## monoclinic gallia, Sn–Be defect pair (Sn(Ga)–Be(Ga))
HSE06 results
remark: shallow levels aren't counted
maximum stable charge: 1 e
most negative thermodynamically stable charge state: 0 e

## ZnO (zinc monoxide), N dopant on an O site
HSE06 results
remark: the host may rearrange around N_O(+3); shallow levels aren't counted
maximum stable charge: 3 e

## bixbyite indium sesquioxide (Ia-3, no. 206), H–C defect pair (H(i)–C(O))
HSE06 results
remark: C_O–H_i(+7) may not be converged; shallow levels aren't counted
maximum stable charge: 7 e

## 4H-SiC (P63mc), B on Si's site next to Be on Si's site
HSE06 results
remark: shallow levels aren't counted
maximum stable charge: 0 e
most negative thermodynamically stable charge state: -3 e

## zircon (ZrSiO4), H–Al defect pair (H(i)–Al(Si))
HSE06 results
remark: shallow levels aren't counted
maximum stable charge: 1 e
most negative thermodynamically stable charge state: -2 e

## wurtzite AlN (P63mc), Li on Al's site
HSE06 results
remark: shallow levels aren't counted
maximum stable charge: 1 e
most negative thermodynamically stable charge state: -2 e

## 2H-MoS2 (P63/mmc), C on S's site next to C on S's site
HSE06 results
remark: shallow levels aren't counted
maximum stable charge: 0 e
most negative thermodynamically stable charge state: -2 e

## baddeleyite (zirconium oxide), Sr–Ca defect pair (Sr(Zr)–Ca(Zr))
HSE06 results
remark: the host may rearrange around Ca_Zr–Sr_Zr(+1); a lower state of Ca_Zr–Sr_Zr(+1) may be missing; shallow levels aren't counted
maximum stable charge: 1 e